According to DFT (r2SCAN), Pt4Ca7Sr3 (C2/m) has a formation energy of -0.61 eV/atom.

At the r²SCAN+rVV10 level, Fm-3m Pd(100) on Pnma Ca2GeO4(100), fit 2 shows a shortest distance across of 2.27 Å and an interface dipole of 2.66 eV.

According to DFT (r2SCAN), CaSr4F10 (I4/m) has a bulk over shear modulus of 2.12, a longitudinal sound speed of 5.51 km/s, a transverse sound speed of 2.97 km/s, a mean sound speed of 3.31 km/s, a Debye temperature of 394 K and a minimum lattice thermal conductivity of 1.0 W/(m K).

According to DFT (LDA), CuSc2O (R3m) has a density of states within about 0.2 eV of the Fermi level of 0.787 states/eV per atom and a mean Fermi velocity of 2.365 10⁵ m/s.

At the r²SCAN+rVV10 level, neutral V_Zn in Zn2BaO3 (Immm) shows a change of the net moment by a vacancy of 0.00 μB.

According to DFT (r2SCAN), GaZn3Rh4 (P4/mmm) has a reflectance (450 nm) of 50 %, a reflectance (550 nm) of 49 %, a reflectance (633 nm) of 47 % and a reflectance (650 nm) of 47 %.

According to DFT (r2SCAN), AlZnZrMg (Pmmm) has a volume of 18.0 Å³/atom.

At the DFT (r2SCAN) level, TiCuKSe2S (P2_1/m) shows a field gradient Vzz (K) of -1.33 ×10²¹ V/m², a field gradient's asymmetry (K) of 0.30, a quadrupole coupling size (K) of 1.94 MHz, a highest NQR line (K) of 0.986 MHz, a field gradient Vzz (Cu) of 1.35 ×10²¹ V/m² and a field gradient's asymmetry (Cu) of 0.25.

At the MS1 level, CuRhZn2 (P4mm) shows a formation energy of -0.14 eV/atom.

According to TASK, Cd2Sn2SSe3 (R3m) has a computed band gap of 0.36 eV.

At the DFT (r2SCAN) level, Be2YLiH8 (P-3m1) shows an electrons per atom (filled shells, Y 4d) of 1.7, a band centre from the valence band top (filled shells, Y 4d) of -2.07 eV, an electrons per atom (filled shells, H 1s) of 1.1 and a band centre from the valence band top (filled shells, H 1s) of -2.11 eV.

At the r²SCAN+D3(BJ) level, Ga2CdTe4 (R-3m) shows a computed band gap of 0.00 eV.

According to DFT (r2SCAN), CrMo6Nb (Amm2) has a nearest neighbours (Mo–Mo) of 2.69 Å, a nearest neighbours (Mo–Cr) of 2.70 Å and a nearest neighbours (Nb–Mo) of 2.70 Å.

According to MACE-MPA-0 (machine-learned potential), Cu3Ir2Pt (P-6m2) ((0001) biaxial strain, ε = +2.25%) has a lowest optical phonon at the zone centre (negative if imaginary) of 44.69 cm⁻¹.

At the DFT (r2SCAN) level, Au2KRb3H6 (P-3m1) shows an electron density of states mass of 1.9 m_e, an effective density of conduction states at 300 K of 6.7e+19 per cm³, a distance to the next conduction band of 0.91 eV, a hole mass of 4.3 m_e, a hole density of states mass of 8.4 m_e and an effective density of valence states at 300 K of 6.1e+20 per cm³.

According to DFT-PBEsol, neutral Ta_i in NbTa4Ti3C4 (P3m1) (48-atom simulation cell) has a density of states within about 0.4 eV of the Fermi level of 0.592 states/eV per atom.

At the r²SCAN+U level, PdNiCaO4 (Imma) shows a gap slope with pressure of -4.9 meV/GPa, a computed gap slope with log volume of 0.67 eV, a computed least direct gap slope with log volume of 0.95 eV, a log moment slope with log volume of 0.00 and a hydrostatic bulk modulus of 138 GPa.

At the DFT (r2SCAN) level, CaWO4 (I41/a) shows a strongest infrared line of 793 cm-1, a strongest infrared line's intensity of 1838 km/mol, a total infrared intensity of 4110 km/mol and a highest polar longitudinal frequency of 903 cm-1.

According to DFT (r2SCAN), VMnRh6 (P4/mmm) has a magnetic moment of 0.00 μB/atom.

At the DFT (r2SCAN) level, the (110) facet of La5CS4 (I4/m) (6.4 Å thick film) shows a mean distance to the nearest neighbour of 2.763 Å, a distance between the film's outermost nuclei of 5.188 Å and a shortest distance between two atoms of 2.536 Å.

At the DFT (r2SCAN) level, NiSc3Si2 (Pnma) shows a states at the Fermi level of 0.52 per eV per atom.

According to DFT-PBEsol, TlAgTe (Pnma) (+1.6% biaxial strain parallel to (001), zero out-of-plane strain) has a computed band gap of 0.49 eV.

According to DFT (r2SCAN), CaPt4Bi (F-43m) has a unscreened plasma energy of free electrons of 3.15 eV, a lowest plasmon of 11.97 eV, a plasmonic quality −ε1/ε2 at 633 nm of 0.46, a sunlight absorbed by an opaque piece of 38 %, a daylight through a 10 nm film of 27 % and a mean interband ε2 from 800 to 2500 nm of 56.

According to DFT (r2SCAN), KPd2Pb2 (I4/mmm) has a width of the hyperbolic range of photon energy of 0.00 eV, a chroma C* of 7, a lightness L* of 78, a redness a* of -3, a yellowness b* of 7 and a least plasma energy over polarisations of 3.80 eV.